First-principles data

Cr2CuS4 [Fd-3m, #227] (I41/amd starting geometry) was studied in LDA, where its magnetic moment equals 0.7 μB per atom. Experiment gives it a saturation moment per atom of 0.654 μB (spinel, 4 K).
Within r2SCAN, HfLiRbO3 [C2/c, #15] is found to have a magnetic moment of 0.0 μB per atom.
Within r2SCAN, SrMnTh2N5 [I4/mcm] is found to have a magnetic moment of 0.0 μB per atom.
Ni4PtCo4 [I4/mmm, #139] (-2.4% [100] uniaxial strain) was studied in PBEsol, where its magnetic moment equals 1.1 μB per atom.
Within PBEsol, Al4Zn2Pr2SiGe [Amm2, #38] is found to have a magnetic moment of 0.5 μB per atom.
MnSeI [Pmmn, #59] was studied in r²SCAN+rVV10, where its magnetic moment equals 1.3 μB per atom.
Within r2SCAN, Ag3Ba6N [P21/c, #14] is found to have a magnetic moment of 0.0 μB per atom.
Within r2SCAN, LiSbTeO6 [R3] is found to have a magnetic moment of 0.0 μB per atom.
PbAgCe [P63mc, #186] was studied in r2SCAN, where its magnetic moment equals 0.0 μB per atom.
Within AM05, Cu2Co [P-62m, #189] is found to have a magnetic moment of 0.5 μB per atom.
K4SiSe4 [P42/nmc, #137] was studied in r²SCAN+rVV10, where its magnetic moment equals 0.0 μB per atom.
Within r²SCAN+U, NiHg2Cs3F9 [P-3m1, #164] is found to have a magnetic moment of 0.0 μB per atom.
Within r2SCAN, GaNi4Sc2Ge3 [P-4m2, #115] is found to have a magnetic moment of 0.1 μB per atom.
Within r2SCAN, La7Pt2Ag [P4/mbm] is found to have a magnetic moment of 0.0 μB per atom.
Within r²SCAN+rVV10, ReBi8As7S24 [P1, #1] is found to have a magnetic moment of 0.0 μB per atom.
Within r2SCAN, Ba3Al2TiO10B2F2 [Amm2, #38] is found to have a magnetic moment of 0.0 μB per atom.
Within r2SCAN, SnCa2GeTe4 [R-3m, #166] is found to have a magnetic moment of 0.0 μB per atom.
Within r²SCAN+rVV10, Ni3GeS5 [P3m1, #156] is found to have a magnetic moment of 0.1 μB per atom.
Within r2SCAN, Zn4CoMn [Immm, #71] is found to have a magnetic moment of 0.8 μB per atom.
Sn2VS4Se2 [C2/m, #12] (fixed TaSn2S4Se2 cell) was studied in HSE06, where its magnetic moment equals 0.1 μB per atom.
V7O13 [P-1] was studied in r2SCAN, where its magnetic moment equals 0.5 μB per atom.
Within PBEsol+SOC, Pt2NdSi2 [I4/mmm, #139] is found to have a magnetic moment of 0.7 μB per atom.
Within r²SCAN+rVV10, Eu2SAt2 [R-3m, #166] is found to have a magnetic moment of 2.8 μB per atom.
InSrBa2O [P4/mmm, #123] was studied in r²SCAN+rVV10, where its magnetic moment equals 0.0 μB per atom.
Cs [Im-3m] was studied in vdW-DF3-opt2, where its magnetic moment equals 0.0 μB per atom.
InYTe2 [P63/mmc, #194] was studied in r²SCAN+rVV10, where its magnetic moment equals 0.0 μB per atom.
La2Rh4FeAs3 [P-4m2] was studied in rMGGAC, where its magnetic moment equals 0.3 μB per atom.
AgScY [I4mm, #107] was studied in r2SCAN, where its magnetic moment equals 0.5 μB per atom.
Within r2SCAN, CaSrF [P4/nmm, #129] is found to have a magnetic moment of 0.0 μB per atom.
Within r²SCAN+rVV10, Nb2Sn2O7 [Fd-3m, #227] is found to have a magnetic moment of 0.0 μB per atom.
Sr2H2Te [P-3m1] was studied in HSE06, where its magnetic moment equals 0.0 μB per atom.
A (010) film of Ba3IrO6 (about 12 Å thick (on the ordered crystal's own axes), with S for the outermost O) was studied in HSE06, where its magnetic moment equals 0.2 μB per atom.